First-principles data

Q: What does r²SCAN, for the best-conducting or the mean polarisation give for Mg₆Ta₂CdC (P3̄m1)?
A: The lowest plasmon energy (best-conducting or mean polarization) is 14.00 eV.

Task: estimate the PBE, for the best-conducting or the mean polarisation result for TiNb₂C (I4/mmm) (wavelength: 450, thickness: 10).
Answer: lowest plasmon energy (best-conducting or mean polarization) 10.69 eV

Q: What does PBEsol, for the best-conducting or the mean polarisation give for CaNiN (calcium nickel nitride) (P4/mmm) (wavelength: 633, thickness: 10)?
A: The lowest plasmon energy (best-conducting or mean polarization) is 8.06 eV.

Q: What does r²SCAN, for the best-conducting or the mean polarisation give for YPd2Al (Fm-3m)?
A: The lowest plasmon energy (best-conducting or mean polarization) is 12.88 eV.